Calculated properties

Task: estimate the r2SCAN result for TlCoNbS3 (No. 11).
Answer: zz component of the Tl electric-field-gradient tensor in its principal axis system 8.80 ×10²¹ V/m², asymmetry parameter of the electric field gradient at Tl 0.99, zz component of the Co electric-field-gradient tensor in its principal axis system 3.80 ×10²¹ V/m², asymmetry parameter of the electric field gradient at Co 0.72, absolute value of the nuclear quadrupole coupling constant of cobalt 38.6 MHz and highest ν_NQR(Co) 7.80 MHz

Task: estimate the r2SCAN result for Ti4CoN2 (No. 63).
Answer: zz component of the Co electric-field-gradient tensor in its principal axis system 6.19 ×10²¹ V/m², asymmetry parameter of the electric field gradient at Co 0.80, absolute value of the nuclear quadrupole coupling constant of cobalt 62.9 MHz, highest ν_NQR(Co) 12.6 MHz, zz component of the N electric-field-gradient tensor in its principal axis system -0.14 ×10²¹ V/m² and asymmetry parameter of the electric field gradient at N 0.51

Q: What does r2SCAN give for Ba3Au4Zn2In2 (No. 164)?
A: The zz component of the Zn electric-field-gradient tensor in its principal axis system is 8.41 ×10²¹ V/m², the asymmetry parameter of the electric field gradient at Zn is 0.00, the absolute value of the nuclear quadrupole coupling constant of zinc is 24.8 MHz and the highest ν_NQR(Zn) is 7.44 MHz.

Task: estimate the r2SCAN result for Tl3Mn2ScSe6 (No. 12).
Answer: zz component of the Mn electric-field-gradient tensor in its principal axis system 0.44 ×10²¹ V/m², asymmetry parameter of the electric field gradient at Mn 0.41, absolute value of the nuclear quadrupole coupling constant of manganese 3.48 MHz, highest ν_NQR(Mn) 1.01 MHz, zz component of the Sc electric-field-gradient tensor in its principal axis system 0.72 ×10²¹ V/m² and asymmetry parameter of the electric field gradient at Sc 0.74

Task: estimate the r²SCAN+rVV10 result for TlSrO2Br (No. 11).
Answer: zz component of the Tl electric-field-gradient tensor in its principal axis system -57.5 ×10²¹ V/m², asymmetry parameter of the electric field gradient at Tl 0.48, zz component of the Sr electric-field-gradient tensor in its principal axis system 4.99 ×10²¹ V/m², asymmetry parameter of the electric field gradient at Sr 0.28, absolute value of the nuclear quadrupole coupling constant of strontium 36.8 MHz and highest ν_NQR(Sr) 6.09 MHz

Task: estimate the r²SCAN+rVV10 result for C12H10F13IN2S (No. 2).
Answer: zz component of the S electric-field-gradient tensor in its principal axis system -25.9 ×10²¹ V/m², asymmetry parameter of the electric field gradient at S 0.74, absolute value of the nuclear quadrupole coupling constant of sulfur 43.5 MHz, highest ν_NQR(S) 23.6 MHz, zz component of the I electric-field-gradient tensor in its principal axis system 5.96 ×10²¹ V/m² and asymmetry parameter of the electric field gradient at I 0.58

Q: What does r2SCAN give for NbVNi6 (No. 25)?
A: The zz component of the Nb electric-field-gradient tensor in its principal axis system is 3.22 ×10²¹ V/m², the asymmetry parameter of the electric field gradient at Nb is 0.07, the absolute value of the nuclear quadrupole coupling constant of niobium is 24.9 MHz, the highest ν_NQR(Nb) is 4.15 MHz, the zz component of the V electric-field-gradient tensor in its principal axis system is 2.04 ×10²¹ V/m² and the asymmetry parameter of the electric field gradient at V is 0.36.

Task: estimate the r2SCAN result for CrMnB3 (No. 63).
Answer: zz component of the Cr electric-field-gradient tensor in its principal axis system 2.29 ×10²¹ V/m², asymmetry parameter of the electric field gradient at Cr 0.36, absolute value of the nuclear quadrupole coupling constant of chromium 8.31 MHz, highest ν_NQR(Cr) 4.24 MHz, zz component of the Mn electric-field-gradient tensor in its principal axis system -0.89 ×10²¹ V/m² and asymmetry parameter of the electric field gradient at Mn 0.57

Task: estimate the r2SCAN result for Ni2ZnGa (No. 123).
Answer: zz component of the Ni electric-field-gradient tensor in its principal axis system -2.19 ×10²¹ V/m², asymmetry parameter of the electric field gradient at Ni 0.23, absolute value of the nuclear quadrupole coupling constant of nickel 8.56 MHz, highest ν_NQR(Ni) 4.32 MHz, zz component of the Zn electric-field-gradient tensor in its principal axis system -2.10 ×10²¹ V/m² and asymmetry parameter of the electric field gradient at Zn 0.00

Q: What does r2SCAN give for YCo2B2 (No. 15)?
A: The zz component of the B electric-field-gradient tensor in its principal axis system is 0.95 ×10²¹ V/m², the asymmetry parameter of the electric field gradient at B is 0.32, the absolute value of the nuclear quadrupole coupling constant of boron is 0.932 MHz and the highest ν_NQR(B) is 0.474 MHz.

Task: estimate the r²SCAN+rVV10 result for Rb3AgU2Se6 (No. 12).
Answer: zz component of the Ag electric-field-gradient tensor in its principal axis system 2.44 ×10²¹ V/m² and asymmetry parameter of the electric field gradient at Ag 0.45

Task: estimate the r2SCAN result for Li2CdSiO4 (No. 62).
Answer: zz component of the Si electric-field-gradient tensor in its principal axis system 0.44 ×10²¹ V/m² and asymmetry parameter of the electric field gradient at Si 0.73

Q: What does r2SCAN give for CeLuCu2O2Te2 (No. 99)?
A: The zz component of the Lu electric-field-gradient tensor in its principal axis system is 26.2 ×10²¹ V/m², the asymmetry parameter of the electric field gradient at Lu is 0.00, the absolute value of the nuclear quadrupole coupling constant of lutetium is 2209 MHz, the highest ν_NQR(Lu) is 473 MHz, the zz component of the Cu electric-field-gradient tensor in its principal axis system is 0.74 ×10²¹ V/m² and the asymmetry parameter of the electric field gradient at Cu is 0.59.

Task: estimate the r²SCAN+U result for Ti3O5F (No. 2).
Answer: zz component of the F electric-field-gradient tensor in its principal axis system -6.91 ×10²¹ V/m² and asymmetry parameter of the electric field gradient at F 0.49

Task: estimate the r2SCAN result for LaTa2O6 (C2/m).
Answer: zz component of the La electric-field-gradient tensor in its principal axis system 24.3 ×10²¹ V/m², asymmetry parameter of the electric field gradient at La 0.09, absolute value of the nuclear quadrupole coupling constant of lanthanum 121 MHz, highest ν_NQR(La) 26.0 MHz, zz component of the Ta electric-field-gradient tensor in its principal axis system -15.5 ×10²¹ V/m² and asymmetry parameter of the electric field gradient at Ta 0.66

Task: estimate the r2SCAN result for CaCu6Al5 (No. 70).
Answer: zz component of the Ca electric-field-gradient tensor in its principal axis system 1.53 ×10²¹ V/m², asymmetry parameter of the electric field gradient at Ca 0.31, absolute value of the nuclear quadrupole coupling constant of calcium 1.51 MHz and highest ν_NQR(Ca) 0.321 MHz